Calculated properties

Sc2AuZn2 (space group I4mm) / r2SCAN / reflectance (450 nm) 53 % / reflectance (550 nm) 55 % / reflectance (633 nm) 60 % / reflectance (650 nm) 61 %
In6PtBa2 (space group No. 164) / r2SCAN / reflectance (450 nm) 56 % / reflectance (550 nm) 64 % / reflectance (633 nm) 63 % / reflectance (650 nm) 63 %
La3Ir4Ga2 (space group C2/m) / r2SCAN / reflectance (450 nm) 50 % / reflectance (550 nm) 52 % / reflectance (633 nm) 54 % / reflectance (650 nm) 55 %
Al2Au3Ag (space group No. 12) / r2SCAN / reflectance (450 nm) 65 % / reflectance (550 nm) 66 % / reflectance (633 nm) 67 % / reflectance (650 nm) 68 %